Ta2C (R-3m), with the lattice vectors of Zr2C by r2SCAN (remark: doubtful) → Drude ħω_p (c-axis component) 2.367 eV, c-axis resistivity scaling figure of merit (ρ_0λ) 20.91 10⁻¹⁶ Ω m²
NbPdS2 (R-3m) by PBEsol (remark: doubtful) → Drude ħω_p (c-axis component) 2.113 eV, c-axis resistivity scaling figure of merit (ρ_0λ) 58.41 10⁻¹⁶ Ω m²